Calculated properties

According to r²SCAN, ZnPt<sub>6</sub>Fe (No. 123) has a net magnetic moment μ of 0.60 μ_B/atom.